Computed values

Sr3Ag2Au (Cmmm) / r²SCAN / occupation n_4d per Ag atom 9.9 / centroid of the occupied Ag 4d PDOS (E_F = 0) -4.96 eV / occupation n_5d per Au atom 9.9 / centroid of the occupied Au 5d PDOS (E_F = 0) -4.58 eV